DFT results

| crystal | symmetry | functional | reflectance at 450 nm [%] | reflectance at 550 nm [%] | reflectance at 633 nm [%] | reflectance at 650 nm [%] |
|---|---|---|---|---|---|---|
| hexagonal intermetallic Ca2In | P63/mmc | DFT-r2SCAN | 52 | 61 | 62 | 62 |
| Pd7InBi2Te2 | I4/mmm | DFT-r2SCAN | 57 | 65 | 68 | 69 |
| A-site-ordered perovskite Mn4Cu3PrO12 | - | r2SCAN+U | 29 | 22 | 21 | 22 |
| monoclinic intermetallic YNiAu | C2/m | DFT-r2SCAN | 54 | 56 | 57 | 58 |
| hexagonal intermetallic Hf3CuAu2Al3 | P-62m | DFT-r2SCAN | 51 | 57 | 53 | 53 |
| tetragonal intermetallic Sr2ScRh4Sn3 | P-4m2 | DFT-r2SCAN | 54 | 47 | 46 | 47 |
| monoclinic barium magnesium rhenium nitride Ba2MgReN4 | P21/m | DFT-r2SCAN | 19 | 15 | 13 | 13 |
| CsCl-type CoSi | Pm-3m | DFT-r2SCAN | 48 | 46 | 49 | 49 |
| tetragonal lanthanum nickel indium germanide La2Ni3InGe4 | P-4m2 | DFT-r2SCAN | 46 | 49 | 47 | 47 |
| cubic intermetallic TiNi4Zn | F-43m | DFT-r2SCAN | 61 | 60 | 57 | 59 |
| tetragonal intermetallic Ca2Ag4Zn3Al | P-4m2 | DFT-r2SCAN | 76 | 82 | 84 | 84 |
| MnFe2Rh | I-4m2 | DFT-r2SCAN | 60 | 57 | 60 | 61 |
| beta1-NiZn | P4/mmm | DFT-r2SCAN | 43 | 58 | 60 | 61 |
| tetragonal intermetallic ScHfRu2 | P4/mmm | DFT-r2SCAN | 42 | 47 | 50 | 50 |
| cubic intermetallic NiRuZnSn | F-43m | DFT-r2SCAN | 44 | 43 | 54 | 56 |
| trigonal intermetallic Sc2Pd4In3 | P-3m1 | DFT-r2SCAN | 40 | 42 | 49 | 52 |
| rhombohedral intermetallic Sc4PdPt2Zn | R-3m | DFT-r2SCAN | 24 | 34 | 51 | 54 |
| hexagonal intermetallic Ag6InBi | P-6m2 | DFT-r2SCAN | 68 | 66 | 75 | 76 |
| La6Ni4RuAl3Sn | P-6m2 | DFT-r2SCAN | 53 | 51 | 55 | 56 |
| monoclinic intermetallic Cu3Ag2Au2 | C2/m | DFT-r2SCAN | 53 | 66 | 78 | 81 |
| hexagonal ordered Sr0.5Ca0.5Au2 | P6/mmm | DFT-r2SCAN | 41 | 51 | 46 | 45 |
| WAl | P4/nmm | DFT-r2SCAN | 48 | 42 | 42 | 42 |
| tetragonal intermetallic La2TiPt3Ga4 | P-4m2 | DFT-r2SCAN | 46 | 52 | 62 | 62 |
| tetragonal yttrium hafnium nitride Y4HfN5 | I4 | DFT-r2SCAN | 23 | 13 | 5 | 4 |
| Ca3Ni6PtB2 | R-3m | DFT-r2SCAN | 50 | 54 | 58 | 60 |
| ScMg2Ni | Cmcm | DFT-r2SCAN | 59 | 62 | 58 | 59 |
| tetragonal strontium copper arsenide SrCu6As4 | I4/mmm | DFT-r2SCAN | 37 | 34 | 43 | 43 |
| trigonal Ta10Ge6B | P-31m | DFT-r2SCAN | 46 | 54 | 56 | 56 |
| tetragonal intermetallic MgRh3 | I4/mmm | DFT-r2SCAN | 66 | 66 | 70 | 70 |
| CaPtInSn | Cmc21 | DFT-r2SCAN | 55 | 49 | 50 | 50 |
| rhombohedral titanium aluminum nitride Ti2AlN | R3m | DFT-r2SCAN | 49 | 47 | 48 | 49 |
| hexagonal ZrTe (zirconium monotelluride) | P-6m2 | DFT-r2SCAN | 40 | 43 | 44 | 45 |